Calculated properties

Q: What does DFT-r2SCAN give for TiPd12Sb3 (P4/mmm, No. 123)?
A: The optical reflectivity R at 450 nm is 60 %, the optical reflectivity R at 550 nm is 63 %, the optical reflectivity R at 633 nm is 64 % and the optical reflectivity R at 650 nm is 63 %.

Task: estimate the DFT-r2SCAN result for La2Ni5Ga3 (Ibam, No. 72).
Answer: optical reflectivity R at 450 nm 52 %, optical reflectivity R at 550 nm 58 %, optical reflectivity R at 633 nm 62 % and optical reflectivity R at 650 nm 63 %

Task: estimate the DFT-r2SCAN result for B2 thorium monoarsenide.
Answer: optical reflectivity R at 450 nm 50 %, optical reflectivity R at 550 nm 44 %, optical reflectivity R at 633 nm 35 % and optical reflectivity R at 650 nm 35 %

Task: estimate the DFT-r2SCAN result for Sr2CuAl (Amm2, No. 38).
Answer: optical reflectivity R at 450 nm 56 %, optical reflectivity R at 550 nm 53 %, optical reflectivity R at 633 nm 58 % and optical reflectivity R at 650 nm 61 %

Task: estimate the DFT-r2SCAN result for Fe3GaN (R-3m, No. 166).
Answer: optical reflectivity R at 450 nm 44 %, optical reflectivity R at 550 nm 44 %, optical reflectivity R at 633 nm 48 % and optical reflectivity R at 650 nm 49 %

Q: What does DFT-r2SCAN give for SrCaZn2 (P4/mmm, No. 123)?
A: The optical reflectivity R at 450 nm is 61 %, the optical reflectivity R at 550 nm is 61 %, the optical reflectivity R at 633 nm is 55 % and the optical reflectivity R at 650 nm is 53 %.

Task: estimate the DFT-r2SCAN result for BaPdPt2Si2 (P-3m1).
Answer: optical reflectivity R at 450 nm 37 %, optical reflectivity R at 550 nm 57 %, optical reflectivity R at 633 nm 59 % and optical reflectivity R at 650 nm 60 %

Task: estimate the DFT-r2SCAN result for Pd5In2Sn (I4/mmm, No. 139).
Answer: optical reflectivity R at 450 nm 42 %, optical reflectivity R at 550 nm 47 %, optical reflectivity R at 633 nm 58 % and optical reflectivity R at 650 nm 61 %

Q: What does DFT-r2SCAN give for La4NiAl12 (Im-3m, No. 229)?
A: The optical reflectivity R at 450 nm is 64 %, the optical reflectivity R at 550 nm is 60 %, the optical reflectivity R at 633 nm is 61 % and the optical reflectivity R at 650 nm is 61 %.

Task: estimate the DFT-r2SCAN result for YbHg2 (P6/mmm).
Answer: optical reflectivity R at 450 nm 50 %, optical reflectivity R at 550 nm 69 %, optical reflectivity R at 633 nm 72 % and optical reflectivity R at 650 nm 72 %

Task: estimate the DFT-r2SCAN result for Mg4Rh2AgAu (R-3m, No. 166).
Answer: optical reflectivity R at 450 nm 50 %, optical reflectivity R at 550 nm 52 %, optical reflectivity R at 633 nm 65 % and optical reflectivity R at 650 nm 66 %

Task: estimate the DFT-r2SCAN result for Mg2RhPd (P4/mmm, No. 123).
Answer: optical reflectivity R at 450 nm 53 %, optical reflectivity R at 550 nm 61 %, optical reflectivity R at 633 nm 63 % and optical reflectivity R at 650 nm 63 %

Q: What does DFT-r2SCAN give for Ni5Ga2Ge (I4/mmm, No. 139)?
A: The optical reflectivity R at 450 nm is 47 %, the optical reflectivity R at 550 nm is 58 %, the optical reflectivity R at 633 nm is 64 % and the optical reflectivity R at 650 nm is 65 %.

Task: estimate the DFT-r2SCAN result for Nb4NiBi2 (I4/mcm).
Answer: optical reflectivity R at 450 nm 52 %, optical reflectivity R at 550 nm 54 %, optical reflectivity R at 633 nm 55 % and optical reflectivity R at 650 nm 55 %

Task: estimate the DFT-r2SCAN result for Y2PtAu (P21/m).
Answer: optical reflectivity R at 450 nm 40 %, optical reflectivity R at 550 nm 43 %, optical reflectivity R at 633 nm 57 % and optical reflectivity R at 650 nm 59 %

Q: What does DFT-r2SCAN give for Ba2PdZn2 (C2/m, No. 12)?
A: The optical reflectivity R at 450 nm is 46 %, the optical reflectivity R at 550 nm is 58 %, the optical reflectivity R at 633 nm is 64 % and the optical reflectivity R at 650 nm is 64 %.

Q: What does DFT-r2SCAN give for Er6Zn23 (Fm-3m, No. 225)?
A: The optical reflectivity R at 450 nm is 59 %, the optical reflectivity R at 550 nm is 60 %, the optical reflectivity R at 633 nm is 61 % and the optical reflectivity R at 650 nm is 61 %.

Task: estimate the DFT-r2SCAN result for Na3PdH4 (Pmn2_1, No. 31).
Answer: optical reflectivity R at 450 nm 11 %, optical reflectivity R at 550 nm 35 %, optical reflectivity R at 633 nm 38 % and optical reflectivity R at 650 nm 37 %

Task: estimate the DFT-r2SCAN result for Sr2Cu4GeP3 (P-4m2, No. 115).
Answer: optical reflectivity R at 450 nm 34 %, optical reflectivity R at 550 nm 32 %, optical reflectivity R at 633 nm 41 % and optical reflectivity R at 650 nm 42 %

Task: estimate the DFT-r2SCAN result for MgZr2Zn (Cm, No. 8).
Answer: optical reflectivity R at 450 nm 53 %, optical reflectivity R at 550 nm 57 %, optical reflectivity R at 633 nm 57 % and optical reflectivity R at 650 nm 56 %

Task: estimate the DFT-r2SCAN result for SrWNiP2 (I-4m2, No. 119).
Answer: optical reflectivity R at 450 nm 37 %, optical reflectivity R at 550 nm 44 %, optical reflectivity R at 633 nm 44 % and optical reflectivity R at 650 nm 44 %

Task: estimate the DFT-r2SCAN result for Au2Sb3 (R-3m, No. 166).
Answer: optical reflectivity R at 450 nm 86 %, optical reflectivity R at 550 nm 86 %, optical reflectivity R at 633 nm 83 % and optical reflectivity R at 650 nm 82 %

Task: estimate the DFT-r2SCAN result for GdScGe (I4/mmm, No. 139).
Answer: optical reflectivity R at 450 nm 43 %, optical reflectivity R at 550 nm 48 %, optical reflectivity R at 633 nm 50 % and optical reflectivity R at 650 nm 49 %

Task: estimate the DFT-r2SCAN result for SrLaY2Ru (P4/mmm, No. 123).
Answer: optical reflectivity R at 450 nm 53 %, optical reflectivity R at 550 nm 46 %, optical reflectivity R at 633 nm 48 % and optical reflectivity R at 650 nm 49 %